{"formula": "TiTa2NiAl8", "sg": "Fmmm", "case": "Fmmm order with 80% unlike pairs", "xc": "PBEsol+DMFT", "Sommerfeld coefficient γ [mJ/(mol K²)]": 13.87}
{"formula": "InNiSb", "sg": "F-43m", "case": "(110) surface, 10.9 Å film", "xc": "PBEsol+DMFT", "Sommerfeld coefficient γ [mJ/(mol K²)]": 2.811}